First-principles data

## BaSrF4 in I41/amd
r2SCAN results
electron Frohlich coupling: 3.92
electron polaron binding: 186 meV
electron polaron mass: 1.3 m_e
mean longitudinal polar phonon: 45 meV

## W2Re2Se5Te3 in P3m1
r²SCAN+D3(BJ) results
net magnetic moment: 0.1 μB per atom

## LaOBr on WTeS
r²SCAN+rVV10 with HSE06 band edges results
remark: this method failed a lab check: barrier for holes
hole barrier from the lower sheet into the upper: 1.88 eV

## Ni5Ge2 in Cccm
r2SCAN results
density: 9.00 g/cm³

## CaO, +0.8% uniaxial strain parallel to [110]
LDA results
lowest optical phonon at the zone centre (negative if imaginary): 282.6 cm⁻¹
mean electronic relative permittivity: 3.877
long-wavelength refractive index (mean over directions): 1.969
observed: unstrained CaO (Fm-3m): electronic permittivity 3.28 (square of refractive index); unstrained CaO (lime, Fm-3m): refractive index 1.838 (at 589 nm)

## Au4SnSb in C2/m
r2SCAN results
states at Fermi level with spin-orbit coupling: 0.38 per eV per atom

## Pb5ZrTi4O15 in Cmm2, Ti(Zr), at the chemical potential limit most favorable to the defect
r²SCAN with HSE06 band edges results
remark: further charges may be stable
formation energy with Fermi level in mid gap: 0.02 eV

## Na2UO4 in Pbam, N(O) (5-fold site), dopant: N, 12.5%
TASK results
largest spin moment on one atom: 0.466 μB